Calculated properties

Compound	Symmetry	System	Theory	Remark	Result
Bi2 Tl1	P6/mmm	-	TPSS	-	average DOS within approximately ±0.2 eV of the Fermi level 0.474 states/eV per atom; mean carrier speed at the Fermi energy 10.58 10⁵ m/s
As3 Ge1 In1 Zn1	Cm	holes	HSE06+SOC	-	peak relaxation-time-normalized power factor at 300 K with S at least 100 μV K⁻¹ in absolute value 4.4 ×10¹⁰ W/(m K² s); peak relaxation-time-normalized power factor at 600 K with S at least 100 μV K⁻¹ in absolute value 19 ×10¹⁰ W/(m K² s); peak relaxation-time-normalized power factor at 900 K with S at least 100 μV K⁻¹ in absolute value 41 ×10¹⁰ W/(m K² s)
FeOCl (iron oxychloride)	Pmmn	-	r2SCAN+U+rVV10	-	net magnetic moment μ 0.0 μB per atom
ScSb3Se4TeS	Pm	-	rVV10	-	bulk modulus B 35 GPa
SiYTiOxNy glass (Si:Y:Ti = 80:15:5, O:N = 62:38)	-	-	a learned potential	-	density 3.108 g/cc; atomic density (N) 77.973 atoms/nm³; average cation coordination number 4.389
HfNI	P4/nmm	on the lattice of ThNI	r2SCAN+D3(BJ)	-	lowest ω_opt(Γ) (< 0 if imaginary) -68.61 cm^-1
chalcopyrite zinc germanium nitride	-	-	DFT (r2SCAN)	signs depend on the cell's orientation	nonlinear optical coefficient d14 5.55 pm/V
Er2 Ga1 S1	Cmcm	(010) face	r2SCAN+rVV10	-	E_vac − E_F 2.9 eV
TaVO₅(100)/AlInN₂(110) [wurtzite (10-10)] heterointerface	-	-	r2SCAN+rVV10 with HSE06 band edges	-	hole barrier from TaVO₅ into AlInN₂ -2.60 eV; electron barrier from AlInN₂ into TaVO₅ -1.62 eV
In1 O6 Rh1 Sr2	P2₁/c	-	DFT (r2SCAN)	-	average electron effective mass 4.50 m0
ordered Mg₀.₇₅Cd₀.₂₅Te	P4̄3m	cadmium-site lithium	DD-RSH-CAM	further charges may be stable	(+/-) transition level above the valence band 0.61 eV; (+/-) transition level below the conduction band 2.73 eV
Rb4LuSbCl12	P4/mmm	-	r2SCAN+rVV10 shifted to the HSE06 gap	-	theoretical optical absorption onset relative to E_g 0.13 eV; E_onset (direct absorption, α = 10/μm) 2.85 eV; α_dir(589 nm) 0.00 per μm; ideal solar cell efficiency for a 0.5 μm thick absorber with direct absorption only 11.8 %
Cd3Hg4STe6	R3m	-	Stillinger-Weber (force field)	-	V/N 32 Å^3/atom
Ca1 Sn1 Zn1	Pnma	(001) face, 15.9 Å film	DFT (r2SCAN)	-	theoretical band gap 0.0 eV
Al2 Au7 Cu1	I4/mmm	-	hybrid DFT (HSE06)	-	theoretical band gap 0.0 eV
ZrVW	Imma	-	DFT (r2SCAN)	-	logarithmic volume derivative of the magnetic moment 20.8; incompressibility K 176 GPa